Computed values

r2SCAN+rVV10 predicts that HfSn2F8 in No. 12 has a magnetic moment per formula unit of 0.00 μB. MS2 predicts that MnNiPdS6 in No. 149 (remark: not the ground state) has a total spin moment of 2.97 μB per formula unit. r2SCAN+U gives Na2CaUO4 in No. 10 a magnetic moment of 2.0 μB/formula unit. HSEsol predicts that InI2 in No. 52 has a magnetic moment per formula unit of 0.00 μB. r²SCAN gives Sr5Cr2SbO10 in No. 139 a magnetic moment of 0.00 μB/formula unit. r²SCAN predicts that VCrH4 in No. 123 has a net magnetic moment of 0.00 μB/formula unit. r2SCAN+rVV10 gives K2LiPtF5 in P4/mmm a magnetic moment per formula unit of 0.00 μB. LDA gives CrPt6Pb in No. 123 (remark: another spin order may be lower) a magnetic moment of 2.72 μB/formula unit. LAK predicts that Na3As-type Na3P has a net moment of 0.00 μB/formula unit. r²SCAN predicts that Mn2NiRh5B2 in No. 127 has a total spin moment of 1.6 μB/formula unit. r²SCAN gives RhPt3In in No. 63 a total spin moment of 0.00 μB per formula unit. r2SCAN+rVV10 gives In24OsAs7Te24 in No. 8 a total magnetic moment of 0.00 μB/formula unit.